Simulation summary

1. Mg2Rh3Sn2 [R3m]: DFT (r2SCAN) unit cell volume (hexagonal axes) 365.0 Å³, number of atoms in the cell 21, volume per atom 17.38 Å³
2. Cs2PdPt2Se4 [Fmmm, no. 69]: DFT (LDA) unit cell volume (Z = 4) 976.3 Å³
3. InZn2Zr [P4/mmm, no. 123]: r2SCAN-L unit cell volume (Z = 1) 73.24 Å³
4. CoCu2Ti [P4mm, no. 99]: EAM (force field) (remark: doubtful: it relaxed to a cell whose proportions differ from the given one's by over 8%) unit cell volume 52.85 Å³, number of atoms in the cell 4
5. NSbZn3 [Pm-3m, no. 221]: PBE+D3(BJ) unit cell volume (Z = 1) 77.28 Å³, volume per atom 15.46 Å³
6. AgPt5 [P4/mmm, no. 123]: optB88-vdW unit cell volume 96.08 Å³, number of atoms in the cell 6
7. Ca6InO8 [Fm-3m, no. 225]: r2SCAN+rVV10 unit cell volume (60 atoms) 858.0 Å³
8. C2NbTa [P-6m2, no. 187]: DFT-PBEsol unit cell volume 51.59 Å³, number of formula units Z 1, volume per atom 12.90 Å³
9. B2NP [P-3m1, no. 164]: DFT (LDA) unit cell volume (8 atoms) 83.68 Å³
10. Pb4S2SeTe [P4mm, no. 99]: SCAN+rVV10 unit cell volume 233.6 Å³, number of formula units Z 1
11. BaIrSr2 [Cmcm, no. 63]: r2SCAN+rVV10 unit cell volume (16 atoms) 605.4 Å³, volume per atom 37.84 Å³
12. AgBaLuSe3 [Cmcm, no. 63]: r2SCAN+rVV10 unit cell volume (24 atoms) 624.0 Å³
13. Er5Ga2Tl [I4/mcm, no. 140]: DFT (r2SCAN) unit cell volume 818.9 Å³, number of formula units Z 4
14. BiInSe3 [P21/m, no. 11]: PET-OMat-S+D3(BJ) (machine-learned potential) unit cell volume (10 atoms) 265.8 Å³, volume per atom 26.58 Å³
15. Sn3S2Se [P-3m1]: DFT-PBE unit cell volume 155.5 Å³, number of atoms in the cell 6, volume per atom 25.92 Å³
16. Ga2PAs [Pmn21]: GFN1-xTB (tight binding) unit cell volume 185.7 Å³, number of formula units Z 2
17. orthorhombic perovskite AlO3Sc: hybrid DFT (HSE06) unit cell volume 185.0 Å³, number of atoms in the cell 20
18. Cs3Ga3S4Te2 [C2/c, no. 15]: DFT (r2SCAN) unit cell volume 1704 Å³, number of formula units Z 4
19. AlCuS2 [Pmn21, no. 31]: DFT-PBEsol unit cell volume 145.5 Å³, number of formula units Z 2, volume per atom 18.19 Å³
20. S4SeSn5 [Immm, no. 71]: MACE-MPA-0 (machine-learned potential) unit cell volume 513.7 Å³, number of formula units Z 2
21. AgAuSeSiSrTe3 [P1, no. 1]: SG4 unit cell volume 225.0 Å³, number of atoms in the cell 8
22. Cu8Ni2RhRu [I4/mmm, no. 139]: PET-OMat-S (machine-learned potential) unit cell volume 289.3 Å³, number of formula units Z 2
23. AuBi2CuTe6 [Cm, no. 8]: CHGNet 0.3.0 (machine-learned potential) (remark: doubtful: it relaxed to a cell whose proportions differ from the given one's by over 8%) unit cell volume (20 atoms) 652.1 Å³, volume per atom 32.60 Å³
24. Br6K2Np [P-31m, no. 162]: r2SCAN+rVV10 unit cell volume 346.9 Å³, number of atoms in the cell 9
25. AlCo3Nb2 [P63/mmc, no. 194]: DFT (r2SCAN) unit cell volume (Z = 2) 156.2 Å³, volume per atom 13.01 Å³
26. BiCa2CdSb [Cmc21, no. 36]: WC unit cell volume (Z = 4) 580.9 Å³
27. Cs2Cu3P2Rb [R-3m, no. 166]: DFT (r2SCAN) unit cell volume (hexagonal axes, Z = 3) 678.2 Å³, volume per atom 28.26 Å³
28. MoPt4Ni4 [I4/mmm]: PET-OMat-S (machine-learned potential) unit cell volume 245.2 Å³, number of atoms in the cell 18
29. BiBr2SbTe2 [Pm, no. 6]: HSE06+D3(BJ) unit cell volume (Z = 1) 196.9 Å³
30. AlYZn2 [Fm-3m, no. 225]: DFT-PBEsol unit cell volume (16 atoms) 284.0 Å³
31. HfSbBi [P4/nmm]: DFT (r2SCAN) unit cell volume 156.0 Å³, number of atoms in the cell 6, volume per atom 26.00 Å³
32. NbPt [P4/nmm, no. 129]: DFT (r2SCAN) unit cell volume 66.18 Å³, number of formula units Z 2